First-principles data

formula; symmetry; case; theory; remark; result
monoclinic Ra4AcIr3O12; C2/m, no. 12; -; DFT-HSE06; -; calculated band-gap energy 1.32 eV
cubic CaYZnIn; F-43m, no. 216; -; DFT-r2SCAN; -; "CIELAB lightness L* 79; redness (a*) -2; b* -4; CIELAB chroma 5"
triclinic C14H11N3O2; P-1, no. 2; -; r2SCAN+rVV10; -; ΔHf -0.02 eV per atom
a-Nb0.9Si0.1O2.45 on 4H-SiC; -; -; dielectric-dependent PBE0; a learned potential made the glass; calculated dielectric film band gap (Eg) 5.22 eV
cubic Mn3ZnC; Pm-3m, no. 221; -; r2SCAN + SOC; -; orbital magnetic moment of zinc with spins along the a axis -0.003 μB
monoclinic MgMnF4; C2/c, no. 15; -; r2SCAN+U; -; "electron occupation of the 3d subshell per manganese atom 5.1; DOS-weighted average of E − E_VBM over occupied Mn 3d states -1.58 eV; electron occupation of the 2p subshell per fluorine atom 5.8; DOS-weighted average of E − E_VBM over occupied F 2p states -4.15 eV"
monoclinic K2Ba3Fe8Co2As10; C2/m, no. 12; element: As; DFT-r2SCAN; -; "As EFG Vzz 2.62 10²¹ V/m²; EFG asymmetry parameter η at As 0.56; ⁷⁵As quadrupolar coupling constant CQ 19.7 MHz; ν_NQR(⁷⁵As) 10.3 MHz"
TaMo4Ga; Cmmm; (010) surface; DFT-r2SCAN; -; surface energy σ 2.48 J m⁻²